At the r2SCAN + spin-orbit coupling level, negative charge carriers (e⁻) in CuInSeS (space group Cc) (remark: The undoped crystal's own electrons and holes change the coefficient by 10 μV/K or more up to 10¹⁸ per cm³ at 600 K and up to 10¹⁹ at 900 K, and the second set's often at heavier doping and lower temperature too. Those values hang on the gap, and on giving electrons and holes the same relaxation time. r2SCAN usually makes a gap too narrow. HSE06 gives these bands a gap of 1.00 eV) shows a peak thermoelectric power factor per relaxation time at 900 K for a thermopower magnitude of 100 μV/K or more of 5.1 ×10¹⁰ W/(m K² s).
At the HSE06 + spin-orbit coupling level, negative charge carriers (e⁻) in ordered Mg0.25Zn0.75O (space group Pmn21) shows a maximum S²σ/τ at 300 K of 2.2 ×10¹⁰ W/(m K² s), a maximum S²σ/τ at 600 K of 6.2 ×10¹⁰ W/(m K² s) and a maximum S²σ/τ at 900 K of 11 ×10¹⁰ W/(m K² s).
According to HSE06 + spin-orbit coupling, p-type conduction in ordered AlSb0.5As0.5 (space group P-4m2) has a maximum S²σ/τ at 300 K of 6.4 ×10¹⁰ W/(m K² s), a maximum S²σ/τ at 600 K of 24 ×10¹⁰ W/(m K² s) and a maximum S²σ/τ at 900 K of 54 ×10¹⁰ W/(m K² s).
At the HSE06 + spin-orbit coupling level, negative charge carriers (e⁻) in Zn2Ti3O8 (space group C2/m) shows a maximum S²σ/τ at 300 K of 6.1 ×10¹⁰ W/(m K² s), a maximum S²σ/τ at 600 K of 17 ×10¹⁰ W/(m K² s) and a maximum S²σ/τ at 900 K of 30 ×10¹⁰ W/(m K² s).
At the HSE06 + spin-orbit coupling level, holes in Ag2Bi2O2SeS (space group P4mm) shows a peak thermoelectric power factor per relaxation time at 300 K for a thermopower magnitude of 100 μV/K or more of 17 ×10¹⁰ W/(m K² s).
At the HSE06 + spin-orbit coupling level, electrons in Li2Si (space group R-3m) shows a maximum S²σ/τ at 300 K of 0.24 ×10¹⁰ W/(m K² s), a maximum S²σ/τ at 600 K of 0.99 ×10¹⁰ W/(m K² s) and a maximum S²σ/τ at 900 K of 2.1 ×10¹⁰ W/(m K² s).
According to r2SCAN + spin-orbit coupling, negative charge carriers (e⁻) in tugtupite (Na4BeAlSi4O12Cl) has a maximum S²σ/τ at 300 K of 3.0 ×10¹⁰ W/(m K² s), a maximum S²σ/τ at 600 K of 8.3 ×10¹⁰ W/(m K² s) and a maximum S²σ/τ at 900 K of 15 ×10¹⁰ W/(m K² s).
At the HSE06 + spin-orbit coupling level, negative charge carriers (e⁻) in HfSi2O6 (space group C2/c) (remark: The electrons are so heavy that they may hop rather than move in bands, which the calculation assumes) shows a maximum S²σ/τ at 300 K of 12 ×10¹⁰ W/(m K² s), a maximum S²σ/τ at 600 K of 14 ×10¹⁰ W/(m K² s) and a maximum S²σ/τ at 900 K of 13 ×10¹⁰ W/(m K² s).
According to HSE06 + spin-orbit coupling, negative charge carriers (e⁻) in Ga2Te2S (space group Imm2) has a peak thermoelectric power factor per relaxation time at 300 K for a thermopower magnitude of 100 μV/K or more of 7.5 ×10¹⁰ W/(m K² s) and a peak thermoelectric power factor per relaxation time at 600 K for a thermopower magnitude of 100 μV/K or more of 57 ×10¹⁰ W/(m K² s).
At the HSE06 + spin-orbit coupling level, p-type conduction in NASICON-type NaSn2(PO4)3 (space group R-3) (remark: The holes are so heavy that they may hop rather than move in bands, which the calculation assumes) shows a maximum S²σ/τ at 300 K of 4.5 ×10¹⁰ W/(m K² s), a maximum S²σ/τ at 600 K of 5.2 ×10¹⁰ W/(m K² s) and a maximum S²σ/τ at 900 K of 5.6 ×10¹⁰ W/(m K² s).
According to r2SCAN + spin-orbit coupling, electrons in In3AsTe3 (space group Cm) (remark: The undoped crystal's own electrons and holes change the coefficient by 10 μV/K or more up to 10¹⁸ per cm³ at 300 K, up to 10¹⁹ at 600 K and up to 10¹⁹ at 900 K, and the second set's often at heavier doping and lower temperature too. Those values hang on the gap, and on giving electrons and holes the same relaxation time. r2SCAN usually makes a gap too narrow. HSE06 gives these bands a gap of 0.37 eV) has a peak thermoelectric power factor per relaxation time at 600 K for a thermopower magnitude of 100 μV/K or more of 2.7 ×10¹⁰ W/(m K² s).
At the HSE06 + spin-orbit coupling level, p-type conduction in NbSbO4 (space group Pnna) shows a maximum S²σ/τ at 300 K of 10 ×10¹⁰ W/(m K² s), a maximum S²σ/τ at 600 K of 23 ×10¹⁰ W/(m K² s) and a maximum S²σ/τ at 900 K of 32 ×10¹⁰ W/(m K² s).
According to HSE06 + spin-orbit coupling, negative charge carriers (e⁻) in thallium(I) orthovanadate (space group Imm2) has a maximum S²σ/τ at 300 K of 23 ×10¹⁰ W/(m K² s), a maximum S²σ/τ at 600 K of 42 ×10¹⁰ W/(m K² s) and a maximum S²σ/τ at 900 K of 49 ×10¹⁰ W/(m K² s).
At the r2SCAN + spin-orbit coupling level, p-type conduction in caesium aluminate (space group Fd-3m) shows a maximum S²σ/τ at 300 K of 36 ×10¹⁰ W/(m K² s), a maximum S²σ/τ at 600 K of 56 ×10¹⁰ W/(m K² s) and a maximum S²σ/τ at 900 K of 65 ×10¹⁰ W/(m K² s).
According to HSE06 + spin-orbit coupling, p-type conduction in ZnAl4O7 (space group C2/c) (remark: The holes are so heavy that they may hop rather than move in bands, which the calculation assumes) has a maximum S²σ/τ at 600 K of 9.9 ×10¹⁰ W/(m K² s) and a maximum S²σ/τ at 900 K of 9.8 ×10¹⁰ W/(m K² s).
At the HSE06 + spin-orbit coupling level, electrons in Ga2GeO5 (space group Pnnm) shows a maximum S²σ/τ at 900 K of 12 ×10¹⁰ W/(m K² s).
According to r2SCAN + spin-orbit coupling, p-type conduction in CaLaBiTe (space group R3m) (remark: The undoped crystal's own electrons and holes change the coefficient by 10 μV/K or more up to 10¹⁹ per cm³ at 300 K, up to 10¹⁹ at 600 K and up to 10²⁰ at 900 K, and the second set's often at heavier doping and lower temperature too. Those values, of which some even have their sign reversed, hang on the gap, and on giving electrons and holes the same relaxation time. r2SCAN usually makes a gap too narrow. HSE06 gives these bands a gap of 0.14 eV) has a maximum S²σ/τ at 300 K of 3.5 ×10¹⁰ W/(m K² s), a maximum S²σ/τ at 600 K of 11 ×10¹⁰ W/(m K² s) and a maximum S²σ/τ at 900 K of 21 ×10¹⁰ W/(m K² s).
At the r2SCAN + spin-orbit coupling level, p-type conduction in CuMo2SbO8 (space group C2/c) (remark: The undoped crystal's own electrons and holes change the coefficient by 10 μV/K or more up to 10¹⁹ per cm³ at 600 K and up to 10²⁰ at 900 K, and the second set's often at heavier doping and lower temperature too. Those values, of which some even have their sign reversed, hang on the gap, and on giving electrons and holes the same relaxation time. r2SCAN usually makes a gap too narrow. HSE06 gives these bands a gap of 1.51 eV; The holes are so heavy that they may hop rather than move in bands, which the calculation assumes) shows a maximum S²σ/τ at 300 K of 5.8 ×10¹⁰ W/(m K² s), a maximum S²σ/τ at 600 K of 4.7 ×10¹⁰ W/(m K² s) and a maximum S²σ/τ at 900 K of 3.7 ×10¹⁰ W/(m K² s).
At the r2SCAN + spin-orbit coupling level, electrons in Rb2O2 (space group Immm) shows a maximum S²σ/τ at 300 K of 7.0 ×10¹⁰ W/(m K² s), a maximum S²σ/τ at 600 K of 18 ×10¹⁰ W/(m K² s) and a maximum S²σ/τ at 900 K of 29 ×10¹⁰ W/(m K² s).
According to r2SCAN + spin-orbit coupling, negative charge carriers (e⁻) in silicon(IV) oxide (space group R-3) has a maximum S²σ/τ at 300 K of 3.3 ×10¹⁰ W/(m K² s), a maximum S²σ/τ at 600 K of 9.3 ×10¹⁰ W/(m K² s) and a maximum S²σ/τ at 900 K of 16 ×10¹⁰ W/(m K² s).
According to r2SCAN + spin-orbit coupling, negative charge carriers (e⁻) in aluminium orthophosphate (space group I-4) has a maximum S²σ/τ at 300 K of 3.1 ×10¹⁰ W/(m K² s), a maximum S²σ/τ at 600 K of 8.8 ×10¹⁰ W/(m K² s) and a maximum S²σ/τ at 900 K of 16 ×10¹⁰ W/(m K² s).
According to HSE06 + spin-orbit coupling, negative charge carriers (e⁻) in CaYCuSe2S (space group Cmcm) has a maximum S²σ/τ at 600 K of 11 ×10¹⁰ W/(m K² s) and a maximum S²σ/τ at 900 K of 20 ×10¹⁰ W/(m K² s).
At the r2SCAN + spin-orbit coupling level, holes in Rb2ZnI4 (space group P21/m) shows a maximum S²σ/τ at 300 K of 6.6 ×10¹⁰ W/(m K² s), a maximum S²σ/τ at 600 K of 16 ×10¹⁰ W/(m K² s) and a maximum S²σ/τ at 900 K of 20 ×10¹⁰ W/(m K² s).
At the HSE06 + spin-orbit coupling level, negative charge carriers (e⁻) in gallium(III) fluoride (space group Cmcm) shows a maximum S²σ/τ at 300 K of 3.0 ×10¹⁰ W/(m K² s), a maximum S²σ/τ at 600 K of 8.3 ×10¹⁰ W/(m K² s) and a maximum S²σ/τ at 900 K of 15 ×10¹⁰ W/(m K² s).